DFT results

ReAlSi (P4/nmm, No. 129) | r²SCAN shifted to the HSE06 gap | computed absorption threshold measured from the band-gap energy 0.64 eV | absorption threshold for vertical transitions at α = 10 μm⁻¹ 2.48 eV | α_dir(589 nm) 7.9 per μm | theoretical maximum power conversion efficiency of a 0.5 μm thick solar cell from direct absorption 15.3 %
SrRu2O6 (P63/mcm, No. 193) | r²SCAN shifted to the HSE06 gap | computed absorption threshold measured from the band-gap energy 0.12 eV | absorption threshold for vertical transitions at α = 10 μm⁻¹ 2.78 eV | α_dir(589 nm) 0.00 per μm | theoretical maximum power conversion efficiency of a 0.5 μm thick solar cell from direct absorption 12.3 %
Ba2NiN2 (I4/mmm, No. 139) | r²SCAN shifted to the HSE06 gap | computed absorption threshold measured from the band-gap energy 0.18 eV | absorption threshold for vertical transitions at α = 10 μm⁻¹ 2.37 eV | α_dir(589 nm) 1.3 per μm | theoretical maximum power conversion efficiency of a 0.5 μm thick solar cell from direct absorption 20.6 %
Cu5O4(AsO4)2 (P-1, No. 2) | r²SCAN shifted to the HSE06 gap | computed absorption threshold measured from the band-gap energy 0.16 eV | absorption threshold for vertical transitions at α = 10 μm⁻¹ 2.11 eV | α_dir(589 nm) 9.5 per μm | theoretical maximum power conversion efficiency of a 0.5 μm thick solar cell from direct absorption 23.1 %
Na4ZnAs2 (R-3m, No. 166) | r²SCAN+rVV10 shifted to the HSE06 gap | computed absorption threshold measured from the band-gap energy 0.65 eV | absorption threshold for vertical transitions at α = 10 μm⁻¹ 2.65 eV | α_dir(589 nm) 2.9 per μm | theoretical maximum power conversion efficiency of a 0.5 μm thick solar cell from direct absorption 16.9 %
Ba2FeSbS5 (Pnma, No. 62) | r²SCAN+rVV10 shifted to the HSE06 gap | computed absorption threshold measured from the band-gap energy 0.11 eV | absorption threshold for vertical transitions at α = 10 μm⁻¹ 2.65 eV | α_dir(589 nm) 0.00 per μm | theoretical maximum power conversion efficiency of a 0.5 μm thick solar cell from direct absorption 14.4 %
Li2RaP2 (I4/mmm, No. 139) | r²SCAN shifted to the HSE06 gap | computed absorption threshold measured from the band-gap energy 0.71 eV | absorption threshold for vertical transitions at α = 10 μm⁻¹ 2.15 eV | α_dir(589 nm) 7.7 per μm | theoretical maximum power conversion efficiency of a 0.5 μm thick solar cell from direct absorption 16.8 %
TlCu2HfBr8 (P-1, No. 2) | r²SCAN+rVV10 shifted to the HSE06 gap | computed absorption threshold measured from the band-gap energy 0.08 eV | absorption threshold for vertical transitions at α = 10 μm⁻¹ 1.03 eV | α_dir(589 nm) 2.3 per μm | theoretical maximum power conversion efficiency of a 0.5 μm thick solar cell from direct absorption 25.3 %
NaCuHfS3 (Cmcm, No. 63) | r²SCAN shifted to the HSE06 gap | computed absorption threshold measured from the band-gap energy 0.08 eV | absorption threshold for vertical transitions at α = 10 μm⁻¹ 2.94 eV | α_dir(589 nm) 2.1 per μm | theoretical maximum power conversion efficiency of a 0.5 μm thick solar cell from direct absorption 26.4 %
Tl2Ag2TeS4 (C2/m, No. 12) | r²SCAN shifted to the HSE06 gap | computed absorption threshold measured from the band-gap energy 0.53 eV | absorption threshold for vertical transitions at α = 10 μm⁻¹ 1.90 eV | α_dir(589 nm) 31 per μm | theoretical maximum power conversion efficiency of a 0.5 μm thick solar cell from direct absorption 12.0 %
CsEuVS4 (P21/m, No. 11) | r²SCAN+rVV10 shifted to the HSE06 gap | computed absorption threshold measured from the band-gap energy 0.05 eV | absorption threshold for vertical transitions at α = 10 μm⁻¹ 1.58 eV | α_dir(589 nm) 3.5 per μm | theoretical maximum power conversion efficiency of a 0.5 μm thick solar cell from direct absorption 31.6 %
SrCr10O15 (Cmce, No. 64) | r²SCAN+U shifted to the HSE06 gap | computed absorption threshold measured from the band-gap energy 0.08 eV | absorption threshold for vertical transitions at α = 10 μm⁻¹ 1.15 eV | theoretical maximum power conversion efficiency of a 0.5 μm thick solar cell from direct absorption 27.8 %